First-principles data

Within DFT-r2SCAN, NaYZn2F8 (space group I422) is found to have a cell volume (Z = 2) of 294.2 Å³.